* Ni2CoFe2 (#107): MACE-MPA-0 (machine-learned potential) unit-cell volume (10 atoms) 113.5 Å³
* rocksalt CsBr (#225): DFT (LDA) unit-cell volume 348.3 Å³, number of atoms in the cell 8, volume per atom 43.54 Å³